BaMgAsF in P4/nmm, at T = 600 K / r²SCAN / median mean free path of heat-carrying phonons 8.9 nm / median group velocity of heat-carrying phonons 2.0 km/s / median relaxation time τ of the heat carriers 5.2 ps
GaCrSbO6 in P42nm, at 300 K / r²SCAN+U / median mean free path of heat-carrying phonons 46 nm / median group velocity of heat-carrying phonons 3.9 km/s / median relaxation time τ of the heat carriers 9.9 ps
MnAlCrO4 in Imma, at 300 K / r²SCAN+U / median mean free path of heat-carrying phonons 97 nm / median group velocity of heat-carrying phonons 4.2 km/s / median relaxation time τ of the heat carriers 21 ps
CsSb(PO$_{4}$)$_{2}$ in P$\bar{3}$, at T = 600 K / r²SCAN / median mean free path of heat-carrying phonons 3.3 nm / median group velocity of heat-carrying phonons 2.4 km/s / median relaxation time τ of the heat carriers 1.7 ps